Simulation summary

According to r2SCAN meta-GGA, Ta3VMo in C2/m has a field gradient Vzz (V) of 0.81 ×10²¹ V/m², a field gradient's asymmetry (V) of 0.43, a quadrupole coupling size (V) of 1.01 MHz, a highest NQR line (V) of 0.213 MHz, a field gradient Vzz (Mo) of 0.52 ×10²¹ V/m² and a field gradient's asymmetry (Mo) of 0.28. At the r2SCAN meta-GGA level, Ca$_4$Ga$_3$Sn in Pmm2 shows a field gradient Vzz (Sn) of -7.15 ×10²¹ V/m² and a field gradient's asymmetry (Sn) of 0.48. At the r2SCAN meta-GGA level, Y$_2$RuGa$_3$ in R$\bar{3}$m shows a field gradient Vzz (Ga) of -7.71 ×10²¹ V/m², a field gradient's asymmetry (Ga) of 0.51, a quadrupole coupling size (Ga) of 31.9 MHz and a highest NQR line (Ga) of 16.6 MHz. According to r2SCAN meta-GGA, BaCuO$_2$Cl in Cmcm has a field gradient Vzz (Ba) of -1.89 ×10²¹ V/m², a field gradient's asymmetry (Ba) of 0.42, a quadrupole coupling size (Ba) of 10.8 MHz, a highest NQR line (Ba) of 5.56 MHz, a field gradient Vzz (Cu) of -13.0 ×10²¹ V/m² and a field gradient's asymmetry (Cu) of 0.13.